{"compound": "monoclinic zirconium(IV) oxide", "system": "Si_Zr-Sr_Zr pair", "method": "r2SCAN", "remark": "the host may rearrange around Si_Zr–Sr_Zr(0); a level of Si_Zr–Sr_Zr may be missing", "metastable transition level above valence band (0/-1) [eV]": 0.93}
{"compound": "hafnium zirconate", "space_group": "No. 7", "system": "Va_O-Va_O pair, ordered arrangement of the alloy atoms", "method": "PBE0", "metastable transition level above valence band (0/-1) [eV]": 5.38, "metastable transition level above valence band (-1/-2) [eV]": 5.32}